Computed values

1. K6CoS4 in P6_3mc, (10-10) surface plane, K-terminated, with 2 K beneath: r2SCAN+rVV10 μ_loc (topmost Co atoms) 2.41 μB
2. Sc2HfAlN in P4/mmm: r2SCAN CIELAB lightness L* 79, a* value -4, colour coordinate b* -1, C* 4
3. Ba2PtHfO6 in Fm-3m, (100) surface plane, Ba2O2-terminated, with PtHfO4 beneath, from the bulk band edges: HSE06 CBM depth below vacuum 0.29 eV
4. TaRhSi in Pnma, holes: HSE06 + SOC Seebeck coefficient at 300 K and a carrier concentration of 1e+18 cm⁻³ 9 μV K⁻¹, Seebeck coefficient at 300 K and a carrier concentration of 1e+19 cm⁻³ 9 μV K⁻¹, Seebeck coefficient at 300 K and a carrier concentration of 1e+20 cm⁻³ 10 μV K⁻¹, Seebeck coefficient at 300 K and a carrier concentration of 1e+21 cm⁻³ 8 μV K⁻¹
5. Er3InN in Pm-3m: r2SCAN elastic constant C11 206 GPa, elastic constant C12 46.6 GPa, elastic constant C44 73.0 GPa
6. Sr2Rh in P-3m1: r2SCAN E_form -0.07 eV/atom
7. Y2FeC2 in C2/m: r2SCAN (remark: doubtful) DOS within ~0.4 eV of EF 0.476 states/eV per atom, degree of spin polarisation around EF -22.85 %
8. YGaAl in C2/m: r2SCAN elastic constant C44 76.7 GPa, elastic constant C55 44.8 GPa, elastic constant C66 65.1 GPa, elastic constant C15 -3.7 GPa, elastic constant C25 9.2 GPa, elastic constant C35 -7.0 GPa
9. Th7Rh3 in P6_3mc: r2SCAN reflectance at 450 nm 60 %, reflectance at 550 nm 68 %, reflectance at 633 nm 71 %, reflectance at 650 nm 72 %
10. CoPd4Au in Pmmm: HSE06 calculated bandgap 0.00 eV
11. silicon (100) contacted by Lu3Si5, with interfacial Ir: r2SCAN with HSE06 band edges (remark: this method failed its lab check) φBn 0.04 eV, φBp 1.08 eV
12. Ti2P in Pnnm, (110) surface plane: r2SCAN surface energy 2.21 J/m2
13. Rb2Na2IrO4 in P2_1/c: r2SCAN first-neighbor distance r(Ir–O) 1.91 angstrom, first-neighbor distance r(Na–O) 2.31 angstrom, first-neighbor distance r(Rb–O) 2.77 angstrom
14. molybdenum mononitride (11-20) (P6_3mc) grown on silver sulfate (001) (Fddd): r2SCAN+rVV10 (remark: this method failed a lab check: work of separation) W_sep 1.97 J/m2
15. RbSn4S8 in C2/m, at 300 kelvin: r2SCAN+rVV10 phonon frequency at which cumulative κ_lat reaches 50% of the total 57 cm-1, phonon frequency at which cumulative κ_lat reaches 90% of the total 139 cm-1
16. NiGaTe2 in I-42d: r2SCAN+rVV10 occupation n_3d per Ni atom 8.9, DOS-weighted average of E − EF over occupied Ni 3d states -1.58 eV, occupation n_4s per Ga atom 1.3, DOS-weighted average of E − EF over occupied Ga 4s states -7.03 eV, occupation n_4p per Ga atom 1.9, occupation n_5s per Te atom 1.7
17. Pmc21 AlInN2(010) [wurtzite (10-10)] on R3m MoS2(0001): r2SCAN+rVV10 W_sep 0.70 J/m2, shortest nearest-neighbor distance across the interface 2.76 angstrom, interface dipole potential step ΔV 0.19 eV
18. MnPd5Si in P4/mmm, +1.2% (001) biaxial strain: TPSS DOS within ~0.2 eV of EF 0.341 states/eV per atom, degree of spin polarisation around EF 14.52 %, maximum atom-resolved spin moment 3.943 μB, strain-induced change in total energy 3.070 meV atom⁻¹, mean in-plane stress (negative in compression) 2.700 GPa
19. Ba2Y3Si2O8F5 in Pba2: r2SCAN max. phonon frequency 1016 cm-1, highest zone-center longitudinal optical phonon frequency 1015 cm-1, average phonon frequency 351 cm-1, Debye temperature from the mean phonon frequency 673 K, largest phonon band gap 249 cm-1, vibrational zero-point energy 65.3 meV atom⁻¹
20. Cr2Ni5Ir in Pbam: r2SCAN on-site magnetic moment m_Cr 2.51 μB, on-site magnetic moment m_Ir -0.49 μB
21. TmAgW2O8 in P2/c: G0W0@r2SCAN (remark: 4f levels left out) calculated G₀W₀ quasiparticle band gap 3.42 eV
22. SrMg2Au2 in I4/mmm: r2SCAN first-neighbor distance r(Mg–Au) 2.76 angstrom, first-neighbor distance r(Sr–Au) 3.40 angstrom
23. silicon diselenide in P2_1/c, (100) surface plane, terminated by 2 Se, with Si beneath: r2SCAN+rVV10 calculated surface band gap 2.64 eV
24. titanium orthosilicate in Cmc2_1: HSE06 calculated bandgap 3.61 eV